DFT results

tetragonal RbKIn2Pb2 (P4mm, #99) by r2SCAN meta-GGA -> energy above hull 2 meV/atom, cohesive energy 2.31 eV/atom, states at Fermi level 0.21 per eV per atom, unenhanced Sommerfeld coefficient 2.88 mJ/(mol K²), density 5.84 g/cm³, formation energy with spin-orbit coupling -0.329 eV/atom
Ca3Ni2Cu2Sb4 (P-3m1) by r2SCAN meta-GGA -> energy above hull 68 meV/atom, cohesive energy 3.66 eV/atom, states at Fermi level 0.47 per eV per atom, unenhanced Sommerfeld coefficient 12.1 mJ/(mol K²), density 5.64 g/cm³, formation energy with spin-orbit coupling -0.612 eV/atom
TaNb5Rh2 (P-4m2) by r2SCAN meta-GGA -> energy above hull 0.0 meV/atom, cohesive energy 6.70 eV/atom, states at Fermi level 0.51 per eV per atom, unenhanced Sommerfeld coefficient 9.68 mJ/(mol K²), density 10.37 g/cm³, formation energy with spin-orbit coupling -0.327 eV/atom
tetragonal Sc4Rh5Zn (P4/mmm, #123) by r2SCAN meta-GGA -> energy above hull 16 meV/atom, cohesive energy 5.45 eV/atom, states at Fermi level 0.25 per eV per atom, unenhanced Sommerfeld coefficient 5.9 mJ/(mol K²), density 7.97 g/cm³
cubic Fe2TaSn (Fm-3m, #225) by r2SCAN meta-GGA -> energy above hull 51 meV/atom, cohesive energy 5.15 eV/atom, states at Fermi level 0.31 per eV per atom, unenhanced Sommerfeld coefficient 2.92 mJ/(mol K²), density 11.63 g/cm³, formation energy with spin-orbit coupling -0.010 eV/atom
monoclinic La3CoGe (P21/m, #11) by r2SCAN meta-GGA -> energy above hull 105 meV/atom, cohesive energy 4.47 eV/atom, states at Fermi level 0.88 per eV per atom, unenhanced Sommerfeld coefficient 10.35 mJ/(mol K²), density 6.75 g/cm³
monoclinic K2LiPt2O6 (C2/m, #12) by r2SCAN meta-GGA -> energy above hull 6 meV/atom, cohesive energy 4.08 eV/atom, states at Fermi level 0.48 per eV per atom, unenhanced Sommerfeld coefficient 12.5 mJ/(mol K²), density 6.35 g/cm³, formation energy with spin-orbit coupling -1.227 eV/atom
hexagonal CaCu4Ga6 (P-6m2, #187) by r2SCAN meta-GGA -> energy above hull 48 meV/atom, cohesive energy 3.37 eV/atom, states at Fermi level 0.30 per eV per atom, unenhanced Sommerfeld coefficient 7.7 mJ/(mol K²), density 6.83 g/cm³